formula & symmetry & functional & result \\
\hline
Sc$_2$O$_2$Se & I4/mmm, no. 139 & MACE-MPA-0 (machine-learned potential) & volume of the conventional unit cell 149.0 Å³; number of formula units Z 2 \\
Hf6Nb43Ge23 & Pm & r²SCAN & conventional cell volume (72 atoms) 1257 Å³ \\
CaPdF$_6$ & R$\bar{3}$, no. 148 & LDA & cell volume (hexagonal axes) 312.0 Å³; number of atoms in the cell 24 \\
GaInHf$_4$N$_2$ & P$\bar{6}$m2, no. 187 & PET-MAD-S 1.6 (machine-learned potential) & cell volume 129.3 Å³; number of formula units Z 1 \\
TiO2 & C2/m & r²SCAN & volume of the conventional unit cell (Z = 28) 1060 Å³ \\
Zn$_2$NiSr$_3$Sb$_4$ & P$\bar{1}$, no. 2 & r²SCAN & unit cell volume (20 atoms) 542.4 Å³ \\
SnAu$_2$S$_3$ & Cmc2$_1$, no. 36 & r2SCAN+rVV10 & volume of the conventional unit cell 597.6 Å³; number of atoms in the cell 24 \\
Bi$_3$Hf$_4$Sc$_4$As & I4mm, no. 107 & r²SCAN & conventional cell volume 551.9 Å³; number of atoms in the cell 24 \\
NpBr$_3$ (neptunium tribromide) & P6$_3$/m, no. 176 & r²SCAN & unit cell volume 243.2 Å³; number of formula units Z 2 \\
SnSb (tin antimonide) & Cmcm, no. 63 & r2SCAN+rVV10 & unit cell volume 238.2 Å³; number of atoms in the cell 8 \\
AgAlSe$_2$ (silver aluminum selenide) & P$\bar{4}$m2, no. 115 & r²SCAN & unit cell volume (4 atoms) 98.17 Å³ \\
BiIrS & P213 & r²SCAN & unit cell volume 236.8 Å³; number of atoms in the cell 12; volume per atom 19.73 Å³ \\
Zn$_6$CdSe$_7$ & R3m, no. 160 & GGA-PBEsol & unit cell volume (hexagonal axes, Z = 3) 971.1 Å³ \\
AlGa$_3$ & Cm, no. 8 & r²SCAN & volume of the conventional unit cell (8 atoms) 154.5 Å³ \\
Ge$_7$S$_2$Se$_2$Te$_3$ & R$\bar{3}$m, no. 166 & r²SCAN & unit cell volume (hexagonal axes) 977.5 Å³; number of atoms in the cell 42; volume per atom 23.27 Å³ \\
Ca$_3$AsBrCl$_2$ & P4/mmm, no. 123 & r2SCANh & unit-cell volume (7 atoms) 196.3 Å³ \\
InBP$_2$ & P3m1, no. 156 & GGA-PBE & cell volume (Z = 1) 73.61 Å³ \\
Nb2NiSi2 & Immm & r²SCAN & conventional cell volume 141.3 Å³; number of formula units Z 2 \\
Al$_2$SnSiO$_6$ & R3, no. 146 & MACE-MPA-0 (machine-learned potential) & volume of the conventional unit cell (hexagonal axes, 30 atoms) 306.3 Å³; volume per atom 10.21 Å³ \\
Nb$_3$TaSe$_8$ & Cmmm, no. 65 & MACE-MPA-0 (machine-learned potential) & volume of the unit cell 569.9 Å³; number of formula units Z 2 \\
WMoSi$_6$C$_8$ & Amm2, no. 38 & MACE-MPA-0 (machine-learned potential) & cell volume V (32 atoms) 363.7 Å³ \\
TaYSb & P4/nmm, no. 129 & GGA-PBEsol & cell volume V 134.9 Å³; number of formula units Z 2 \\
Sn$_2$ZnY & P4/nmm, no. 129 & GGA-PBEsol & unit cell volume 179.2 Å³; number of atoms in the cell 8; volume per atom 22.40 Å³ \\
TiLiRbF$_6$ & P312, no. 149 & vdW-DF-C09 & unit cell volume (Z = 1) 141.9 Å³ \\